When HfFe4In in F-43m is calculated with DFT (r2SCAN), the ρ is 9.89 g/cm³.